compound & space group & method & result \\
\hline
GaVO$_{3}$ & #194 & GW (G0W0@r2SCAN) & abs(E$_{VBM}$↑ − E$_{VBM}$↓) 2.63 eV; quasiparticle renormalization factor Z at the VBM 0.69; QP renormalization factor Z$_{CBM}$ 0.70 \\
FeNbF$_{6}$ & #2 & GW (G0W0@r2SCAN) & abs(E$_{VBM}$↑ − E$_{VBM}$↓) 2.55 eV; magnitude of the conduction-band-edge exchange splitting 0.59 eV; quasiparticle renormalization factor Z at the VBM 0.51; QP renormalization factor Z$_{CBM}$ 0.63 \\